crystal	space group	case	functional	remark	result
Ce4ClN2S	#10	-	r2SCAN	-	shortest Ce–N distance 2.54 angstrom; shortest Ce–S distance 2.93 angstrom; shortest Ce–Cl distance 2.96 angstrom
yttrium scandium aluminum nitride Y2Sc4Al3N3	#15	-	r2SCAN	-	(ρλ)_max (worst transport axis) 152 ×10⁻¹⁶ Ω m²
molybdenum iron boride MoFe3B4	#2	-	MACE-MPA-0 (machine-learned potential)	-	cell volume per atom 8.6 Å3/atom
strontium silver zinc nitride Sr2AgZnN	#11	-	r2SCAN	-	mean Sr Bader volume 20.6 Å³; mean Ag Bader volume 37.8 Å³; mean Zn Bader volume 21.2 Å³; mean N Bader volume 19.8 Å³
B6O18SnSr7	#148	-	the RPA on formation and cohesion (on r2SCAN's orbitals)	-	RPA atomization energy per atom 5.87 eV/atom
C2NZr8	#12	-	r2SCAN	-	imaginary part of the interband dielectric function at 0.5 eV 64; imaginary part of the interband dielectric function at 0.75 eV 45; imaginary part of the interband dielectric function at 1 eV 31; imaginary part of the interband dielectric function at 1.25 eV 25; imaginary part of the interband dielectric function at 1.5 eV 21; imaginary part of the interband dielectric function at 2 eV 17
intermetallic Ta2Nb2Ru (101) surface	#139	9.4 Å film	PBEsol	-	WF 3.56 eV
tetragonal ZrSiO4(110) covered by cubic LaMg(100)	-	-	r2SCAN+rVV10	this method failed a lab check: work of separation	separation work 1.29 J/m²
cesium terbium yttrium selenide Cs3Tb2YSe6	#12	-	r2SCAN+rVV10	-	me* along a 0.43 m₀; electron m* (∥ b) 0.43 m₀; conduction-band effective mass normal to the (001) plane 0.57 m₀
K2O21S6Sn	#147	-	r2SCAN shifted to the HSE06 gap	-	n(0) 1.55; ion-clamped dielectric constant 2.42; index of refraction at 589 nm 1.57; birefringence Δn at long wavelengths 0.011; 589 nm birefringence 0.011; Abbe no. 67
AmAtNiO6	#149	-	r2SCAN+U	-	n(At 6p) per atom summed over filled states 1.9; At 6p-band center vs. EF (occupied states) -6.18 eV; n(O 2p) per atom summed over filled states 4.8; O 2p-band center vs. EF (occupied states) -3.06 eV
zirconium copper phosphide Zr6CuP2	#189	-	r2SCAN	-	cell volume per atom 18.9 Å3/atom